Computed values

We ran WC on wurtzite ZnO in P63mc and found that its unit cell volume is 47.57 Å³ and its number of formula units Z is 2.
When SnZr$_3$ in #194 is calculated with HSE, the unit cell volume (8 atoms) is 177.3 Å³ and the volume per atom is 22.17 Å³.
We ran GGA-PBEsol on IrRhPt10 in I4/mmm and found that its unit cell volume (Z = 2) is 355.7 Å³.
When GaN$_5$Sc$_4$ in #71 is calculated with MACE-MPA-0+D3(BJ) (machine-learned potential), the unit cell volume is 217.2 Å³ and the number of formula units Z is 2.
When ordered CdTe$_{0.25}$Se$_{0.75}$ in #215 is calculated with bond-order (force field), the unit cell volume (8 atoms) is 232.7 Å³.
We ran r²SCAN on hexagonal NTa$_2$ in #162 and found that its unit cell volume is 119.5 Å³ and its number of formula units Z is 3.
When F$_8$InNa$_5$ in #166 is calculated with LDA, the unit cell volume (hexagonal axes, 42 atoms) is 584.9 Å³.
When AuBa$_2$BrO$_2$ in #166 is calculated with BEEF-vdW, the unit cell volume (hexagonal axes) is 510.1 Å³ and the number of atoms in the cell is 18.
We ran r2SCAN+rVV10 on SeSi in #12 and found that its unit cell volume (8 atoms) is 209.7 Å³ and its volume per atom is 26.21 Å³.
We ran r²SCAN on Ag$_2$MoO$_4$ in #227 and found that its unit cell volume is 804.2 Å³, its number of atoms in the cell is 56 and its volume per atom is 14.36 Å³.
We ran PET-OMat-S (machine-learned potential) on FeO$_4$Ta in #22 and found that its unit cell volume is 307.3 Å³ and its number of formula units Z is 4.
We ran GGA-PBE on Al$_2$GaIn$_3$P$_6$ in #1 and found that its unit cell volume is 281.5 Å³ and its number of atoms in the cell is 12.